{"compound": "Sr3GaO", "space_group": "Pm-3m", "method": "DFT-r2SCAN", "cell volume [Å³]": 134.9, "number of formula units Z": 1, "volume per atom [Å³]": 26.98}
{"compound": "GeSi5", "space_group": "P-3m1", "method": "CHGNet 0.3.0 (machine-learned potential)", "cell volume (12 atoms) [Å³]": 251.0}
{"compound": "BaMnRuH₆", "space_group": "P6₃mc", "method": "DFT-r2SCAN", "cell volume [Å³]": 237.1, "number of formula units Z": 2, "volume per atom [Å³]": 13.17}
{"compound": "CuSb₄AlTe₈", "space_group": "C2/m", "method": "rev-vdW-DF2", "cell volume [Å³]": 827.1, "number of atoms in the cell": 28}
{"compound": "NaTi₄S₈", "space_group": "F4̄3m", "method": "DFT-r2SCAN", "cell volume (52 atoms) [Å³]": 1070}
{"compound": "CaC2-III", "space_group": "C2/m", "method": "PET-MAD-S 1.6 (machine-learned potential)", "cell volume (12 atoms) [Å³]": 197.6}
{"compound": "KTP-type rubidium titanyl phosphate", "method": "AM05", "cell volume [Å³]": 901.1, "number of formula units Z": 8}
{"compound": "BaSrBiBr", "space_group": "R3̄m", "method": "PET-MAD-S 1.6 (machine-learned potential)", "cell volume (hexagonal axes) [Å³]": 1016, "number of formula units Z": 6, "volume per atom [Å³]": 42.31}